First-principles data

the Sr-Zn-Sn compound Sr3Zn2Sn4 (C2/m) was studied in r²SCAN+D3(BJ)-ATM, where its cell volume (18 atoms) equals 502.3 Å³ and its volume per atom equals 27.90 Å³.
Within r2SCAN meta-GGA, B3AlP3As (Pmm2) is found to have a cell volume of 112.8 Å³ and a number of formula units Z of 1.
Within r2SCAN meta-GGA, Pd4Se3S (P42/nmc) is found to have a cell volume of 337.4 Å³, a number of atoms in the cell of 16 and a volume per atom of 21.09 Å³.
the lithium copper fluoride LiCuF6 (R-3) was studied in r2SCAN meta-GGA, where its cell volume (hexagonal axes, 24 atoms) equals 261.1 Å³.
HfCuGeSi (P4/nmm) was studied in optB88-vdW, where its cell volume (Z = 2) equals 128.8 Å³ and its volume per atom equals 16.10 Å³.
the magnesium mercury zinc sulfide Mg2Hg2ZnS5 (R3m) was studied in r²SCAN+rVV10, where its cell volume (hexagonal axes, 30 atoms) equals 691.7 Å³ and its volume per atom equals 23.06 Å³.
α-GaO(OH) was studied in r²SCAN+rVV10, where its cell volume equals 129.8 Å³ and its number of atoms in the cell equals 16.
TaNb3B2C2 (Cm) was studied in r2SCAN meta-GGA, where its cell volume equals 174.6 Å³, its number of formula units Z equals 2 and its volume per atom equals 10.91 Å³.
Within N12, the Ti-Nb-Mo-Zn compound TiNbMoZn (P4mm) is found to have a cell volume (Z = 1) of 63.18 Å³.
Within DFT-LDA, B2 PdCu (Pm-3m) is found to have a cell volume (Z = 1) of 25.27 Å³ and a volume per atom of 12.63 Å³.
Within HSE06 hybrid DFT, the calcium gallium oxide Ca3Ga2O6 (I4/mmm) is found to have a cell volume of 269.5 Å³ and a number of formula units Z of 2.
Within r2SCAN meta-GGA, ScCu2PbP2 (P-3m1) is found to have a cell volume (Z = 1) of 106.4 Å³ and a volume per atom of 17.74 Å³.
Within r2SCAN meta-GGA, In2Ga2P3Sb (Amm2) is found to have a cell volume of 400.5 Å³, a number of atoms in the cell of 16 and a volume per atom of 25.03 Å³.
Within HSE06 hybrid DFT, the francium silver fluoride FrAgF5 (C2/m) is found to have a cell volume of 274.7 Å³ and a number of formula units Z of 2.
the gallium arsenide GaAs was studied in PET-OMAD-S (machine-learned potential), where its cell volume equals 181.7 Å³ and its number of formula units Z equals 4.
SrCaAu2Ga2 (P-3m1) was studied in optPBE-vdW, where its cell volume equals 142.9 Å³ and its number of formula units Z equals 1.